Computed values

Q: What does HSE06 hybrid DFT give for Sn at the In position in InGaZnO4 [P2/m] (ordered alloy phase) (remark: shallow levels aren't counted)?
A: The sole stable charge state q is 1 e.

Task: estimate the HSE06 hybrid DFT result for Al on Ge's site next to interstitial H in rutile GeO2 [P42/mnm] (remark: shallow levels aren't counted).
Answer: sole stable charge state q 0 e